First-principles data

formula & symmetry & theory & result \\
\hline
C₇Y₄ & P2₁/c, #14 & HSE06 + spin-orbit coupling & S_undoped(600 K) with DOS scattering 579 μV/K; S_undoped(900 K) with DOS scattering 286 μV/K \\
FeGaO₆Sr₃ & Cmmm, #65 & r2SCAN+U & V/N 13.7 A^3/atom \\